{"formula": "CeRbS2", "sg": "No. 166", "xc": "r²SCAN+rVV10", "unit cell volume (hexagonal axes) [Å³]": 355.1, "number of formula units Z": 3, "volume per atom [Å³]": 29.59}